Compound	Symmetry	Method	Result
CaPb2SnTeS3	Pm	DFT (PBEsol)	conventional cell volume (8 atoms) 213.6 Å³
trigonal OSc2	P-3m1	LAK	conventional cell volume 48.31 Å³; number of atoms in the cell 3
hexagonal Hf8Lu3YZr4	P-6m2	MACE-MPA-0 (machine-learned potential)	conventional cell volume (16 atoms) 387.7 Å³
hexagonal AsBa3Na3Sb2	P-62m	r2SCAN meta-GGA	conventional cell volume (9 atoms) 305.8 Å³
tetragonal Ca3Ga	P4/mmm	MS-B86bl	conventional cell volume 138.1 Å³; number of atoms in the cell 4
α-tantalum hemicarbide	P-3m1	PET-MAD-S 1.6 (machine-learned potential)	conventional cell volume (Z = 1) 41.47 Å³; volume per atom 13.82 Å³
hexagonal O9Sr4Ta2	P6_3/m	MACE-MPA-0 (machine-learned potential)	conventional cell volume (30 atoms) 485.9 Å³; volume per atom 16.20 Å³
orthorhombic Ni4Pt	Imma	r2SCAN meta-GGA	conventional cell volume 233.4 Å³; number of atoms in the cell 20
Te2AsPSe	C2/m	PET-OMAD-S+D3(BJ) (machine-learned potential)	conventional cell volume 461.6 Å³; number of formula units Z 4
orthorhombic MnTi2V2	Fmmm	r2SCAN meta-GGA	conventional cell volume 280.5 Å³; number of atoms in the cell 20
cubic strontium titanate	Pm-3m	DFT (PBE)	conventional cell volume (5 atoms) 60.91 Å³
orthorhombic Ba3NiTe4	Pmmn	r2SCAN meta-GGA	conventional cell volume (48 atoms) 1799 Å³